Calculated properties

crystal, symmetry, functional, result
orthorhombic Bi2ZrO5, Cmc21, HSE, cell volume V 554.4 Å³; number of formula units Z 4
GaInN2, R-3m, GGA-PBE, cell volume V (hexagonal axes) 136.7 Å³; number of formula units Z 3; volume per atom 11.39 Å³
monoclinic SrGa2O4, P21/c, r²SCAN, cell volume V 803.6 Å³; number of formula units Z 8
Er2YMn2Ge2, Pbcm, GGA-PBE, cell volume V 580.2 Å³; number of atoms in the cell 28
γ-Ge3N4, -, BLYP, cell volume V 595.3 Å³; number of atoms in the cell 56
tetragonal Pd4S, P-421c, r²SCAN, cell volume V (10 atoms) 148.9 Å³
orthorhombic MoV2C, Cmcm, rev-vdW-DF2, cell volume V (16 atoms) 179.7 Å³
Ga4BSbAs4, Imm2, PET-OMAD-S (machine-learned potential), cell volume V 433.7 Å³; number of formula units Z 2
hexagonal PdSn, P63/mmc, r²SCAN, cell volume V 80.48 Å³; number of atoms in the cell 4
trigonal YCoGaTe5, P3m1, r2SCAN+rVV10, cell volume V (Z = 1) 228.7 Å³
corundum V2O3, R-3c, GGA-PBEsol, "cell volume V (hexagonal axes, 30 atoms) 281.3 Å³"
monoclinic LiCa3AlAs2Se2, P21/c, r2SCAN+rVV10, cell volume V (Z = 4) 831.2 Å³